PBEsol+DMFT predicts that cubic Be4FeGe (F-43m) has an electronic heat capacity coefficient γ of 1.644 mJ/(mol K²).
PBEsol+DMFT gives tetragonal CaNiPdGeSi (P4/nmm) ((1,1) superlattice) an electronic heat capacity coefficient γ of 6.150 mJ/(mol K²).
PBEsol+DMFT gives rhombohedral NiSc2O (R3m) an electronic heat capacity coefficient γ of 6.452 mJ/(mol K²).
PBEsol+DMFT predicts that rhombohedral Fe4ZnGa3 (R-3m) has an electronic heat capacity coefficient γ of 75.968 mJ/(mol K²).
PBEsol+DMFT gives tetragonal VCo4Al5 (P4/mmm) an electronic heat capacity coefficient γ of 13.92 mJ/(mol K²).
PBEsol+DMFT predicts that Hf8Ru3Pd (P4/mmm) has an electronic heat capacity coefficient γ of 28.79 mJ/(mol K²).
PBEsol+DMFT predicts that B2 Mo0.5W0.5 (MoW) ((1,1) superlattice) (remark: doubtful: the result may have an error that comes from the set-up or the analysis) has an electronic heat capacity coefficient γ of 2.958 mJ/(mol K²).
PBEsol+DMFT gives monoclinic Hf4ZrTi3O4 (Cm) an electronic heat capacity coefficient γ of 9.00 mJ/(mol K²).
PBEsol+DMFT gives Heusler TiCo2Al (Fm-3m) (+2% [001] uniaxial strain) an electronic heat capacity coefficient γ of 15.128 mJ/(mol K²).
PBEsol+DMFT predicts that cubic TiCoCu4 (F-43m) (fixed ZrCoCu4 cell) has an electronic heat capacity coefficient γ of 26.694 mJ/(mol K²).
PBEsol+DMFT predicts that GeTiSe3 (R-3) has an electronic heat capacity coefficient γ of 11.040 mJ/(mol K²).
PBEsol+DMFT gives tetragonal CrCo8 (I4/mmm) an electronic heat capacity coefficient γ of 83.502 mJ/(mol K²).
PBEsol+DMFT gives tetragonal HfScTi2P2 (P4mm) an electronic heat capacity coefficient γ of 8.274 mJ/(mol K²).
PBEsol+DMFT predicts that monoclinic Mn4FeGa (C2/m) has an electronic heat capacity coefficient γ of 77.88 mJ/(mol K²).
PBEsol+DMFT predicts that the (11-20) facet of hexagonal V2NAs (P63/mmc) (film thickness 4.6 Å) has an electronic heat capacity coefficient γ of 16.936 mJ/(mol K²).
PBEsol+DMFT predicts that CrIr2 (Cmcm) has an electronic heat capacity coefficient γ of 5.811 mJ/(mol K²).
PBEsol+DMFT predicts that the (010) facet of orthorhombic Pd2Ni3GeSi3 (Amm2) (film thickness 16.1 Å) has an electronic heat capacity coefficient γ of 10.314 mJ/(mol K²).
PBEsol+DMFT predicts that rhombohedral RhPtO2 (R-3m) has an electronic heat capacity coefficient γ of 1.096 mJ/(mol K²).
PBEsol+DMFT predicts that the (111) facet of cubic Y2FeGa6 (Fm-3m) (film thickness 19.8 Å) has an electronic heat capacity coefficient γ of 28.782 mJ/(mol K²).
PBEsol+DMFT predicts that tetragonal Ca2PtNiGe2 (P-4m2) has an electronic heat capacity coefficient γ of 11.316 mJ/(mol K²).
PBEsol+DMFT predicts that monoclinic Fe2Al9 (P21/c) has an electronic heat capacity coefficient γ of 16.71 mJ/(mol K²).
PBEsol+DMFT gives cubic ZrRuCoAl (F-43m) an electronic heat capacity coefficient γ of 1.328 mJ/(mol K²).
PBEsol+DMFT gives hexagonal FeB2 (P6/mmm) an electronic heat capacity coefficient γ of 9.324 mJ/(mol K²).
PBEsol+DMFT gives tetragonal La2PdCuSb2O2 (P-4m2) an electronic heat capacity coefficient γ of 8.568 mJ/(mol K²).
PBEsol+DMFT predicts that tetragonal BaScNi2Si2 (P4mm) has an electronic heat capacity coefficient γ of 10.830 mJ/(mol K²).
PBEsol+DMFT predicts that AgPd4Sn (F-43m) has an electronic heat capacity coefficient γ of 8.142 mJ/(mol K²).
PBEsol+DMFT gives tetragonal HfZrRu2Sb2 (P-4m2) (-1.2% [110] uniaxial strain) an electronic heat capacity coefficient γ of 19.710 mJ/(mol K²).
PBEsol+DMFT gives the (010) facet of orthorhombic Hf2ZrTiN2 (Amm2) (film thickness 3.7 Å) an electronic heat capacity coefficient γ of 17.934 mJ/(mol K²).
PBEsol+DMFT predicts that monoclinic Zr4TiV3As4 (C2/m) has an electronic heat capacity coefficient γ of 13.91 mJ/(mol K²).
PBEsol+DMFT gives tetragonal HfTaNb (P4/nmm) an electronic heat capacity coefficient γ of 12.879 mJ/(mol K²).
PBEsol+DMFT predicts that tetragonal SrNiHgGa2 (P4/mmm) has an electronic heat capacity coefficient γ of 6.515 mJ/(mol K²).
PBEsol+DMFT gives orthorhombic Mn5CoSi6 (Immm) (remark: not the ground state) an electronic heat capacity coefficient γ of 129.0 mJ/(mol K²).